- C22H30N12NiO8 in P-1: r2SCAN+rVV10 effective mass mn* for electrons 23° away from [11−1] 3.9 m_0, effective mass mn* for electrons 10° away from [011] 7.5 m_0, effective mass mn* for electrons 22° away from [1−10] 12 m_0
- RbKNiBr4 in P21/m: r2SCAN+U+rVV10 hole effective mass along b 2.8 m_0, mh at 10° to [001] 7.1 m_0, hole effective mass at 10° from the normal to the bc plane 17 m_0
- Al17O21N3 in P1: r2SCAN electronic contribution to the dielectric constant 3.18, ε_ion 5.99, real part of the refractive index 1.78, Δn 0.014, normal-incidence reflectance below the band gap 0.079, electronic polarisability 37.7 Å³ per formula unit
- Ba3PtO4 in I4/mmm: r2SCAN atomic volume 18 A^3/atom
- tetragonal GeO2(110) on top of BaZnO2(10-12), coincidence cell 3: r2SCAN+rVV10 work of separation per unit area 1.97 J m-2, minimum distance across the interface d_min 1.81 Å, interfacial dipole 3.39 eV
- NdSe(100) on top of cubic CdS(100): r2SCAN+rVV10 minimum distance across the interface d_min 2.74 Å, interfacial dipole -3.71 eV
- In2Al2SbAs3 in Cm: HSE06 calculated minimum direct band gap 1.045 eV, direction-averaged hole mass mh (harmonic mean) 0.165 m_0
- Ac2OsO6 in P21/c: r2SCAN shifted to the HSE06 gap static refractive index n(0) 2.28, electronic contribution to the dielectric constant 5.18, index of refraction n for 589 nm light 2.40, long-wavelength birefringence 0.241, 589 nm birefringence 0.352, direct absorption onset at α = 1 μm⁻¹ 1.61 eV
- Tl3IrF7 in Cm: r2SCAN+rVV10 hole effective mass along b 2.6 m_0, hole effective mass at 7° from the a axis 3.0 m_0, hole effective mass at 7° from the c* axis 7.0 m_0
- CdHg3Te4 in R3m, at 1.5 GPa: HSE06 calculated VBM–CBM gap 0.3 eV
- HgZnSe2 in I-42d: r2SCAN+rVV10 E_f -0.5 eV/atom
- CsAc3Sb2S2 in R-3m: HSE06 calculated VBM–CBM gap 0.8 eV
- ScRuIn5 in P4/mmm: r2SCAN unscreened plasma frequency 4.25 eV, vF,rms 6.05 ×10⁵ m/s, resistivity–mean free path product (ρλ) 17.1 ×10⁻¹⁶ Ω m², ħω_p,min 3.96 eV, maximum plasma energy ħω_p 4.38 eV, ρ × λ (best axis) 15.8 ×10⁻¹⁶ Ω m²
- c-indium sesquioxide, +3% (111) biaxial strain: PBEsol lowest optical phonon frequency at Γ (imaginary shown as negative) 93.75 cm-1
- β-NiB4O7: r2SCAN+U shifted to the HSE06 gap direct absorption onset at α = 1 μm⁻¹ 5.30 eV, calculated energy difference ΔE (absorption onset minus band gap) 0.35 eV, direct absorption onset at α = 10 μm⁻¹ 8.19 eV, α_dir(589 nm) 0.00 per μm, theoretical maximum power conversion efficiency of a 0.5 μm thick solar cell from direct absorption 0.0 %
- Fe2Ni7 in P-62m: r2SCAN atomic volume 11 A^3/atom
- MgCuAg2 in I4/mmm, (114) surface: r2SCAN WF 4.1 eV
- C16H12K2O6 in P21/c, N_O center, Wyckoff position 4e at (0.42, 0.24, 0.42), chemical potentials fixed by the host's decomposition products: r2SCAN+rVV10 with HSE06 band edges E_form at the VBM (q = 0) 1.18 eV, E_form at the VBM (q = -1) 3.84 eV
- CaLa2Zn6 in P6/mmm, uniaxial strain ε = -1.5% along [0001]: PBEsol calculated VBM–CBM gap 0.0 eV
- RuAlO4 in P21/c: MACE-MPA-0 (machine-learned potential) lowest optical phonon frequency at Γ (imaginary shown as negative) 134.1 cm-1
- Ag2PO4 in Fddd: r2SCAN unscreened plasma frequency 1.20 eV, vF,rms 1.79 ×10⁵ m/s, resistivity–mean free path product (ρλ) 65.8 ×10⁻¹⁶ Ω m², ħω_p,min 0.90 eV, maximum plasma energy ħω_p 1.39 eV, ρ × λ (best axis) 56.3 ×10⁻¹⁶ Ω m²
- Sr3Pt2 in R-3: r2SCAN platinum 5d occupation number per atom 9.6, band center ε_5d − EF of occupied Pt states -2.66 eV
- Ir2Zn5 in C2/c: r2SCAN ħω_p (intraband, unscreened) 4.13 eV, minimum unscreened plasma energy over polarizations 3.21 eV, position of the lowest plasmon resonance 16.38 eV, localised surface plasmon Q factor (−ε1/ε2) for 633 nm light 0.07, solar absorptivity of the opaque material 42 %, T_lum (film thickness 10 nm) 25 %
- YMg5Au6 in P2/m: r2SCAN atomic volume 19 A^3/atom
- Cs2SiGeH6 in Pm: r2SCANh+SOC calculated VBM–CBM gap 2.9 eV
- VAlB4 in P6/mmm: r2SCAN ρλ product along the least favorable axis 26.8 ×10⁻¹⁶ Ω m²
- Ruddlesden-Popper Sr2SnO4 in I4/mmm: r2SCAN effective mass of holes in the a–b plane 2.5 m_0, mh* along c 0.96 m_0
- glaserite-type tripotassium sodium diselenate, mobile electrons: r2SCAN+SOC Seebeck coefficient at 900 K and a carrier concentration of 1e+18 cm⁻³ -564 uV/K, Seebeck coefficient at 900 K and a carrier concentration of 1e+19 cm⁻³ -367 uV/K, Seebeck coefficient at 900 K and a carrier concentration of 1e+20 cm⁻³ -181 uV/K
- Na2TlNbO4 in I-42m, -2% (001) biaxial strain: PBEsol lowest optical phonon frequency at Γ (imaginary shown as negative) 24.16 cm-1, average high-frequency dielectric constant 3.907, directionally averaged long-wavelength refractive index 1.977, extraordinary minus ordinary refractive index -0.074
- Sr2PdTeO6 in C2/m: r2SCAN formation energy relative to the convex hull 14 meV/atom, cohesive energy (E_coh) 4.67 eV/atom, D_calc 6.07 g/cc, spin-orbit-corrected formation energy per atom -1.966 eV/atom
- amorphous-SiO2/mostly crystalline HfO2 interface with an oxide layer of La and P in a 75:25 ratio: r2SCAN (remark: a learned potential made the glass) Vth change -0.515 V, added thickness 3.163 Å, formation energy E_f per cation (crystalline oxide reference) -0.787 eV
- hafnium dioxide in Pbca: r2SCAN D_calc 10.09 g/cc, decomposition energy (negative if stable) 10 meV/atom, cohesive energy (E_coh) 7.81 eV/atom [observed: HfO2 (phase not stated): density = 10.2 g/cm³, cohesive energy = 7.815 eV per atom (heats of formation)]